Crystal & Symmetry & Theory & Result \\
\hline
monoclinic Ir$_{3}$PdGe$_{4}$ & #6 & DFT (r2SCAN) & cell volume 125.7 Å³; number of atoms in the cell 8 \\
hexagonal NbIrGe & #187 & optB88-vdW & unit cell volume (3 atoms) 47.58 Å³ \\
monoclinic HfNb$_{2}$N$_{3}$ & #10 & DFT (PBE) & cell volume (Z = 2) 133.0 Å³; volume per atom 11.09 Å³ \\
hexagonal Al$_{2}$NI & #187 & rVV10 & conventional cell volume 173.0 Å³; number of formula units Z 2 \\